DFT results

CsCdAsO4 (R-3)
functional: r²SCAN
unit-cell volume (hexagonal axes, 42 atoms): 790.4 Å³